First-principles data

crystal & symmetry & case & functional & result \\
\hline
intermetallic Nb2MoCo & #123 & +3.6% [001] uniaxial strain & PBEsol+DMFT & electronic heat capacity coefficient γ 15.200 mJ/(mol K²) \\
intermetallic YV2Ga4 & #139 & - & PBEsol+DMFT at 600 K with a fixed double counting & magnetic ions' share of the states at the poorer edge of the gap by DMFT, taken as 0 if there is no gap or a wide band sets it 0.00 %; electronic heat capacity coefficient by DMFT 13.44 mJ/(mol K²) \\
magnesium mercury selenide MgHg3Se4 & #215 & - & r2SCAN+rVV10 & isochoric heat capacity (50 K) 95.2 J/(mol K); isochoric heat capacity (100 K) 148.8 J/(mol K); isochoric heat capacity (200 K) 182.4 J/(mol K); isochoric heat capacity (298 K) 191.2 J/(mol K); isochoric heat capacity (600 K) 197.6 J/(mol K); isochoric heat capacity (1000 K) 198.4 J/(mol K) \\
titanium vanadium nickel silicide TiVNi2Si4 & #123 & - & PBEsol+DMFT & electronic heat capacity coefficient γ 23.208 mJ/(mol K²) \\
TiSn2NbS8 & P3m1 & - & PBEsol+DMFT & electronic heat capacity coefficient γ 7.56 mJ/(mol K²) \\
SrAu3Sb2 & P-1 & - & r2SCAN+rVV10 & energy above hull 58 meV/atom; cohesive energy 3.62 eV/atom; states at Fermi level 0.16 per eV per atom; unenhanced Sommerfeld coefficient 2.28 mJ/(mol K²); density 10.6 g/cm³; formation energy with spin-orbit coupling -0.452 eV/atom \\
Sr2Cu4GaSn3 & P-4m2 & - & r²SCAN & energy above hull 42 meV/atom; cohesive energy 3.52 eV/atom; states at Fermi level 0.41 per eV per atom; unenhanced Sommerfeld coefficient 9.7 mJ/(mol K²); density 6.69 g/cm³; formation energy with spin-orbit coupling -0.345 eV/atom \\
AlSSe2Y4 & #10 & - & r²SCAN & energy above hull 65 meV/atom; cohesive energy 5.17 eV/atom; states at Fermi level 0.36 per eV per atom; unenhanced Sommerfeld coefficient 6.72 mJ/(mol K²); density 4.91 g/cm³ \\